First-principles data

Formula	Symmetry	System	Method	Result
LaSm3O4Te2	P4mm, #99	temperature: 300	r2SCAN	maximum directional lattice thermal conductivity at 300 K from the Boltzmann transport equation with r2SCAN 7.10 W/m-K; average lattice thermal conductivity κ_L at 300 K without isotope scattering (Boltzmann transport equation, r2SCAN) 5.48 W/m-K; four-phonon contribution to the total scattering rate of heat-carrying phonons at 300 K (BTE, r2SCAN) 9.6 %; κ-weighted median phonon MFP (r2SCAN, BTE, 300 K) 9.3 nm; lattice contribution to the thermal conductivity along a at 300 K (Boltzmann transport, r2SCAN functional) 7.10 W/m-K; b-axis κ_l at T = 300 K obtained by solving the BTE with the r²SCAN functional 7.10 W/m-K
(0001)-oriented La2RhAl3 surface	P63/mmc, #194	top layer a half layer of Rh, then La	r2SCAN	surface energy γ 1.33 J/m^2